First-principles data

- IrMn3Hf2 in R-3m, rhombohedral: DFT-r2SCAN unit cell volume (hexagonal axes) 286.2 Å³, number of atoms in the cell 18
- γ-GaSe in R3m: PET-MAD-S 1.6+D3(BJ) (machine-learned potential) unit cell volume (hexagonal axes) 292.6 Å³, number of formula units Z 6
- MnCrB7C in Pm: MACE-MPA-0 (machine-learned potential) unit cell volume 72.72 Å³, number of atoms in the cell 10
- Ni6SnSb in P-6m2: DFT-r2SCAN unit cell volume 100.3 Å³, number of atoms in the cell 8, volume per atom 12.53 Å³
- spinel Rh2CdO4: PET-OMat-S+D3(BJ) (machine-learned potential) unit cell volume (Z = 8) 688.5 Å³
- RhMn2B2 in Cmmm, orthorhombic: mBEEF unit cell volume (Z = 2) 99.00 Å³, volume per atom 9.900 Å³
- NaPrRuH6 in F-43m: DFT-PBEsol unit cell volume (36 atoms) 357.2 Å³
- SnKCsO3 in C2/c, monoclinic: DFT-r2SCAN unit cell volume (24 atoms) 469.2 Å³, volume per atom 19.55 Å³
- Mo2NbS2Se4 in Cm, monoclinic: r2SCAN+D3(BJ) unit cell volume 359.9 Å³, number of atoms in the cell 18
- InTeS2 in R-3m, rhombohedral: SevenNet-l3i5 (machine-learned potential) unit cell volume (hexagonal axes) 316.3 Å³, number of formula units Z 3
- ordered GeSe0.5S1.5 in C2, monoclinic: r2SCANh unit cell volume (12 atoms) 301.3 Å³, volume per atom 25.11 Å³
- ordered Zr0.5Ti0.5O2 in I41/a, tetragonal: r2SCAN+U unit cell volume 258.5 Å³, number of atoms in the cell 24
- Ni2Fe3 in P4/mmm, tetragonal: EAM (force field) unit cell volume 114.3 Å³, number of atoms in the cell 10, volume per atom 11.43 Å³
- SnNbHf in I4mm, tetragonal: DFT-r2SCAN unit cell volume 121.9 Å³, number of atoms in the cell 6
- Al2GaP3 in I-4m2, tetragonal: mBEEF unit cell volume (12 atoms) 244.8 Å³, volume per atom 20.40 Å³
- Zr4N3 in Cmmm: DFT-r2SCAN unit cell volume 193.9 Å³, number of formula units Z 2
- AlGa2YN4 in Pm, monoclinic: DFT (LDA) unit cell volume 99.42 Å³, number of formula units Z 1
- V5Pd in Cmmm: DFT-r2SCAN unit cell volume (12 atoms) 161.2 Å³
- Au5SnAs2 in Immm: DFT-PBEsol unit cell volume 310.8 Å³, number of atoms in the cell 16
- ScZrFeSi2 in C2/m: DFT-r2SCAN unit cell volume 326.0 Å³, number of atoms in the cell 20
- ilmenite-type zinc metagermanate: DFT-PBEsol unit cell volume (hexagonal axes) 298.2 Å³, number of formula units Z 6
- TiSc4N5 in I4/m, tetragonal: DFT-r2SCAN unit cell volume (20 atoms) 218.0 Å³
- Rh2SiSe5 in P2/m, monoclinic: DFT-r2SCAN unit cell volume (Z = 2) 347.5 Å³
- TaOsK2O6 in Fm-3m, cubic: DFT-r2SCAN unit cell volume (40 atoms) 490.0 Å³